Calculated properties

NdP5O14 (P21/c); r2SCAN; single-crystal elastic constant C44: 30.4 GPa; single-crystal elastic constant C55: 52.9 GPa; single-crystal elastic constant C66: 27.3 GPa; single-crystal elastic constant C15: -14.3 GPa; single-crystal elastic constant C25: -7.4 GPa; single-crystal elastic constant C35: -17.4 GPa
SnIrTa (F-43m), temperature: 300, grain: 50; Boltzmann equation in PET-MAD, on a structure that the potential relaxed and DFT didn't; κl,avg (grain size 50 nm, 300 K, MLIP-BTE): 6.62 W/(m K)
Bi4As4O11S (Pc), (010) slab; r2SCAN+D4; surface formation energy: 0.29 J m-2
Zn2Pt3Ti3 (Immm); r2SCAN; bulk elastic modulus: 181 GPa
ScAs on InAs(001); r2SCAN with HSE06 band edges (remark: this method failed a lab check: a barrier's change between two contacts on one III–V crystal; this method failed a lab check: a barrier's change between two nitrides or other such compounds on Si or Ge); Schottky barrier to the conduction band: -0.634 eV; Schottky barrier to the valence band: 0.883 eV
Pt3La3Si7 (Amm2); r2SCAN; ρλ figure of merit along the worst transport axis: 63.4 ×10⁻¹⁶ Ω m²
Al2TlNaCl8 (R-3); r2SCAN shifted to the HSE06 gap + spin-orbit coupling; photon energy hν at the 1 per micron onset of direct absorption: 5.94 eV; computed optical absorption onset relative to Eg: 0.00 eV; photon energy hν at the 10 per micron onset of direct absorption: 5.94 eV; absorption coefficient at 589 nm from direct transitions: 0.00 per μm; ideal solar conversion efficiency of a 0.5 micron thick PV cell without phonon-assisted absorption: 0.0 %
Sr2YSbO6 (P21/c), (001) surface; r2SCAN; surface formation energy: 1.23 J m-2
GaCo4S8 (F-43m); r2SCAN; Bader volume averaged over Co sites: 9.1 Å3; Bader volume averaged over Ga sites: 13.0 Å3; Bader volume averaged over S sites: 20.8 Å3
PrOBr (P4/nmm), temp. 300 K; r2SCAN+rVV10; lattice thermal conductivity (kL): 5.9 W/(m K); isotopically pure lattice thermal conductivity: 5.9 W/(m K); phonon thermal conductivity for a grain size of 100 nm: 4.7 W/(m K); phonon thermal diffusivity: 3.3 mm²/s; CV: 1.78 MJ/(m³ K); heat-capacity-weighted relative anharmonic linewidth (% of phonon frequency): 1.2
Pt5CoSc6 (Cmmm); r2SCAN; Fermi-level density of states g(EF) in the presence of SOC: 0.43 per eV per atom; E_coh (SOC): 5.68 eV atom⁻¹
PaBiK2O6 (Fm-3m); r2SCAN shifted to the HSE06 gap + spin-orbit coupling; photon energy hν at the 10 per micron onset of direct absorption: 3.50 eV; absorption coefficient at 589 nm from direct transitions: 0.00 per μm; ideal solar conversion efficiency of a 0.5 micron thick PV cell without phonon-assisted absorption: 1.6 %